DFT results

Task: estimate the r²SCAN result for the interface between crystalline Zr₃TaN₄ and a-ZrO₂, interfacial oxygen 2 nm⁻² (remark: a learned potential made the glass).
Answer: Φm of the separated electrode 4.658 eV and work of adhesion Wad for rigid separation 4.351 J/m2

Task: estimate the r²SCAN result for the interface between Mo₃Ca and a-Al₂O₃ (remark: a learned potential made the glass).
Answer: Φm of the separated electrode 2.736 eV and work of adhesion Wad for rigid separation 2.252 J/m2

Q: What does r²SCAN give for the interface between crystalline TaN and a-HfO₂ (remark: a learned potential made the glass)?
A: The Φm of the separated electrode is 5.012 eV and the work of adhesion Wad for rigid separation is 1.238 J/m2.

Task: estimate the r²SCAN result for the interface between crystalline MoZr and a-HfO₂, interfacial oxygen 7 nm⁻² (remark: a learned potential made the glass).
Answer: Φm of the separated electrode 3.934 eV and work of adhesion Wad for rigid separation 2.979 J/m2

Task: estimate the r²SCAN result for the interface between Ni and a-HfSiO₄ (remark: a learned potential made the glass).
Answer: Φm of the separated electrode 4.388 eV and work of adhesion Wad for rigid separation 1.091 J/m2

Task: estimate the r²SCAN result for the interface between W₃Cd and a-HfSiO₄ (remark: a learned potential made the glass).
Answer: Φm of the separated electrode 3.981 eV and work of adhesion Wad for rigid separation 0.911 J/m2